DFT (r2SCAN) run on Ca2Ir2Zn3Ga (Cm) finished: C46 = 3.1 GPa
r2SCAN+U run on MnNb3O6 (C2/m) finished: C46 = 31.9 GPa